Task: estimate the PET-MAD-S 1.6+D3(BJ) (machine-learned potential) result for Sr3SSe2 [P-3m1].
Answer: unit-cell volume (6 atoms) 175.2 Å³

Q: What does r2SCAN give for VWRhNi intermetallic [Pmmm]?
A: The unit-cell volume (Z = 1) is 52.63 Å³.

Task: estimate the MACE-MPA-0 (machine-learned potential) result for D022 titanium trialuminide.
Answer: unit-cell volume 124.6 Å³ and number of formula units Z 2

Task: estimate the PBE result for CaFeOS [Pmmm].
Answer: unit-cell volume (Z = 1) 67.50 Å³